DFT results

hexagonal ZrAl2Er2Ba5O13 (P63/mmc, hexagonal), (0001)-oriented surface, terminated by half a layer of BaO, with Al beneath
functional: r²SCAN
shift of the outer Ba atoms toward the vacuum, relative to the slab midplane: -0.31 angstrom
shift of the outer O atoms toward the vacuum, relative to the slab midplane: -0.13 angstrom

monoclinic NiV2O10P2 (P21/c, monoclinic), at 300 K
functional: r²SCAN+U
median phonon mean free path for heat conduction: 37 nm
median v_g (heat carriers): 3.6 km s⁻¹
median relaxation time of heat-carrying phonons: 8.6 ps

hexagonal Sc5Ge3 (P63/mcm, hexagonal)
functional: r²SCAN
mean formation energy of a set of vacancies: 1.89 eV

orthorhombic PtY2Ca (Cmcm, orthorhombic)
functional: r²SCAN
Y 4d electron count per atom (filled states): 2.1
occupied Y 4d band centre relative to E_F: -1.64 eV
Pt 5d electron count per atom (filled states): 9.1
occupied Pt 5d band centre relative to E_F: -3.61 eV